| compound | space group | theory | remark | result |
|---|---|---|---|---|
| BiO2 | Pnna | r²SCAN | - | strongest infrared line 548 cm-1; strongest infrared line's intensity 498 km/mol; total infrared intensity 2986 km/mol; highest polar longitudinal frequency 651 cm-1 |
| Ga2SnBi2 | I4/mmm | r²SCAN+rVV10 | metallic, and in good metals electrons carry most of the heat | bulk over shear modulus 4.45; longitudinal sound speed 2.86 km/s; transverse sound speed 1.19 km/s; mean sound speed 1.35 km/s; Debye temperature 136 K; minimum lattice thermal conductivity 0.33 W/(m K) |
| Bi4MnS7 | C2/m, #12 | r²SCAN | - | energy above hull 7 meV/atom; cohesive energy 3.29 eV/atom; density 6.21 g/cm³; formation energy with spin-orbit coupling -0.428 eV/atom |
| UFe5Sn | Pnma, #62 | r²SCAN | - | volume 15.3 Å³ per atom |